arsenic(III) selenide (As2Se3) in P21/c; PET-MAD-S 1.6+D3(BJ) (machine-learned potential); volume of the conventional unit cell 523.0 Å³; number of atoms in the cell 20
AsAuPb in P213; SOGGA; volume of the conventional unit cell (12 atoms) 274.1 Å³
AgAsCl2Hg2 in I-42d; r²SCAN+D4; volume of the conventional unit cell (Z = 4) 685.0 Å³; volume per atom 28.54 Å³
CdLaOP in R-3m; hybrid DFT (HSE06); volume of the conventional unit cell (hexagonal axes, 24 atoms) 487.9 Å³
Ga2Ni2Y in P4/nmm; DFT (r2SCAN); volume of the conventional unit cell 160.0 Å³; number of formula units Z 2
MoSeTe in Pbca; hybrid DFT (HSE06); volume of the conventional unit cell (24 atoms) 612.2 Å³
AlIrTi in I4mm; DFT (r2SCAN); volume of the conventional unit cell 89.17 Å³; number of formula units Z 2; volume per atom 14.86 Å³
NaCl-type zinc(II) sulfide; PET-MAD-S 1.6 (machine-learned potential); volume of the conventional unit cell (8 atoms) 129.6 Å³
stannite-type copper cadmium tin selenide; DFT (PBE); volume of the conventional unit cell 406.3 Å³; number of formula units Z 2
palladium ditelluride (PdTe2) in Pa-3; DFT (PBE); volume of the conventional unit cell (12 atoms) 299.4 Å³; volume per atom 24.95 Å³
TiNbSn in Cmcm; DFT (r2SCAN); volume of the conventional unit cell 224.2 Å³; number of formula units Z 4; volume per atom 18.68 Å³
B3N6NaPb4 in Im-3m; PET-OMAD-S (machine-learned potential); volume of the conventional unit cell (Z = 2) 422.8 Å³
Cs3NbO4 in Imm2; hybrid DFT (HSE06); volume of the conventional unit cell (16 atoms) 431.0 Å³; volume per atom 26.94 Å³
potassium hexafluororhodate(IV) (K2RhF6) in P-3m1; MACE-MPA-0 (machine-learned potential); volume of the conventional unit cell (9 atoms) 143.6 Å³
CsO8Te3Y in R-3; DFT (r2SCAN); volume of the conventional unit cell (hexagonal axes) 1360 Å³; number of formula units Z 6
LiO4TiV in Pmc21; DFT (r2SCAN); volume of the conventional unit cell 141.0 Å³; number of atoms in the cell 14
Ag3Br8Pu in R-3m; r²SCAN+rVV10; volume of the conventional unit cell (hexagonal axes) 1038 Å³; number of formula units Z 3
N2NbV in Pmm2; DFT (r2SCAN); volume of the conventional unit cell (Z = 1) 38.98 Å³; volume per atom 9.746 Å³
IrKO6Rb2 in Fm-3m; SevenNet-0 (machine-learned potential); volume of the conventional unit cell (Z = 4) 731.5 Å³; volume per atom 18.29 Å³
Cu3Ga in Fm-3m; DFT (PBEsol); volume of the conventional unit cell 193.1 Å³; number of formula units Z 4
NbO6Rb2Ta in P4/mmm; DFT (r2SCAN); volume of the conventional unit cell (10 atoms) 133.3 Å³
Ir2Si2Sm in P4/nmm; DFT (r2SCAN); volume of the conventional unit cell (Z = 2) 168.9 Å³
uranyl pyrovanadate (U2V2O11) in P21/c; DFT (r2SCAN); volume of the conventional unit cell 483.3 Å³; number of formula units Z 2
InLaSe2 in R3m; DFT (PBEsol); volume of the conventional unit cell (hexagonal axes) 366.4 Å³; number of formula units Z 3
Br12CaPb5 in C2/m; r²SCAN+rVV10; volume of the conventional unit cell (36 atoms) 1247 Å³
S2Se6SnZr3 in Pm; PET-MAD-S 1.6+D3(BJ) (machine-learned potential); volume of the conventional unit cell 301.2 Å³; number of atoms in the cell 12; volume per atom 25.10 Å³
HfV2O6 in C222; DFT (PBE); volume of the conventional unit cell 372.6 Å³; number of atoms in the cell 18
AlCoTa in Imma; MACE-MPA-0 (machine-learned potential); volume of the conventional unit cell 167.7 Å³; number of formula units Z 4; volume per atom 13.97 Å³
HfS8SnV2 in P2/m; HSE06+D3(BJ) (remark: doubtful: the cell isn't fully relaxed); volume of the conventional unit cell 231.7 Å³; number of atoms in the cell 12
AuCuO8Re2 in I-4; DFT (PBEsol); volume of the conventional unit cell 313.5 Å³; number of formula units Z 2
Al4AsSb3 in P-43m; DFT (LDA); volume of the conventional unit cell 214.7 Å³; number of formula units Z 1
Hf2ZrTiO8 in C222; DFT (PBEsol); volume of the conventional unit cell 318.5 Å³; number of formula units Z 2